NbSeBr3 (P2/c), p-type carriers
functional: HSE06 with spin–orbit coupling
highest power factor over relaxation time (300 K): 5.0 ×10¹⁰ W/(m K² s)
highest power factor over relaxation time (600 K): 7.5 ×10¹⁰ W/(m K² s)
highest power factor over relaxation time (900 K): 7.1 ×10¹⁰ W/(m K² s)

Bi2BaS6 (P-31m)
functional: DFT (PBEsol)
bulk modulus: 34 GPa

Fe3Al (I4/mmm)
functional: r2SCAN meta-GGA
log moment slope with log volume: 0.68

WZnCa2O6 (C2/m)
functional: r2SCAN meta-GGA
hole Frohlich coupling: 2.83
hole polaron binding: 189 meV
mean longitudinal polar phonon: 63 meV

Ca2AgWO6 (P1)
functional: r2SCAN meta-GGA
mean Bader charge (Ag): 0.99 e
mean Bader charge (Ca): 1.62 e
mean Bader charge (W): 3.10 e
mean Bader charge (O): -1.22 e

Co0.5Fe0.5Sn2 (I4/mcm), random solid solution
functional: r2SCAN meta-GGA
mean sizes of spin moments in atomic spheres (Co): 0.74 μB
mean sizes of spin moments in atomic spheres (Fe): 2.47 μB

Pt2Ir3La (P6/mmm)
functional: r2SCAN meta-GGA
nearest neighbours (Ir–Pt): 2.67 Å
nearest neighbours (La–Pt): 3.10 Å

In3SbSeS (Cmcm)
functional: revTPSS
remark: doubtful: it includes the strain energy of another functional's geometry
formation energy: -0.30 eV per atom

BaEuFe2O5 (P4/mmm)
functional: r2SCAN+U
electrons per atom (filled shells, Fe 3d): 5.8
band centre from the Fermi level (filled shells, Fe 3d): -6.73 eV
electrons per atom (filled shells, O 2p): 5.1
band centre from the Fermi level (filled shells, O 2p): -4.23 eV

AlCr4B6 MAB phase, (0 1 0)-oriented surface
functional: r2SCAN meta-GGA
work function: 3.96 eV

Rb3HoB2O6 (P-3m1)
functional: HSE06 hybrid DFT
remark: 4f levels left out
calculated least direct gap: 4.36 eV

Cu5Si (pentacopper silicide) (Cm)
functional: r2SCAN meta-GGA
elastic constant (C44): 53.7 GPa
elastic constant (C55): 68.2 GPa
elastic constant (C66): 63.2 GPa
elastic constant (C15): -27.6 GPa
elastic constant (C25): 11.1 GPa
elastic constant (C35): 10.3 GPa